α-GeTe in R3m, Dy on Ge's site, in the growth that favours it most by r²SCAN+rVV10 with HSE06 band edges (remark: further charges may be stable) => formation energy with Fermi level in mid gap 1.10 eV
monoclinic Hf3O3N2 in Cm, oxygen antisite on the nitrogen site, position 2a, x/a = 0.16, y/b = 0, z/c = 0.51 by HSE06 (remark: further charges may be stable) => transition level above valence band (+1/0) 4.38 eV, transition level below conduction band (+1/0) 0.05 eV